Simulation summary

## BaNiGe$_2$ (space group R$\bar{3}$m)
r2SCAN results
volume of the conventional unit cell (hexagonal axes): 264.1 Å³
number of atoms in the cell: 12

## RbGaH2 (space group Cmcm)
r2SCAN results
volume of the conventional unit cell (Z = 4): 319.5 Å³
volume per atom: 19.97 Å³

## Pt3GaB (space group Cmcm)
r2SCAN results
volume of the conventional unit cell (20 atoms): 277.6 Å³
volume per atom: 13.88 Å³

## Ag3SF (space group C2/c)
r2SCAN+rVV10 results
volume of the conventional unit cell: 330.8 Å³
number of atoms in the cell: 20

## rock-salt BaTe
PBEsol results
volume of the conventional unit cell: 335.6 Å³
number of atoms in the cell: 8
volume per atom: 41.94 Å³

## ordered In$_{0.5}$Ga$_{0.5}$S (space group P$\bar{6}$m2)
PBE+D3(BJ) results
volume of the conventional unit cell: 189.2 Å³
number of atoms in the cell: 8

## In$_3$AlSb$_3$As (space group Amm2)
r2SCAN results
volume of the conventional unit cell: 512.1 Å³
number of atoms in the cell: 16
volume per atom: 32.01 Å³

## In$_2$Al$_3$As$_5$ (space group I$\bar{4}$m2)
rMS-RPBEl results
volume of the conventional unit cell: 511.1 Å³
number of formula units Z: 2

## Ru2Se3S (space group R-3)
r2SCAN+rVV10 results
volume of the conventional unit cell (hexagonal axes): 608.8 Å³
number of atoms in the cell: 36
volume per atom: 16.91 Å³

## SrCa3Mg6Ga2 (space group R3m)
PET-OMat-S (machine-learned potential) results
volume of the conventional unit cell (hexagonal axes): 964.7 Å³
number of formula units Z: 3

## RbScRu$_2$O$_6$ (space group P4/mmm)
SevenNet-l3i5 (machine-learned potential) results
volume of the conventional unit cell: 120.3 Å³
number of atoms in the cell: 10
volume per atom: 12.03 Å³

## Li8SnO6 (space group R-3)
PET-OMAD-S (machine-learned potential) results
volume of the conventional unit cell (hexagonal axes, Z = 3): 392.6 Å³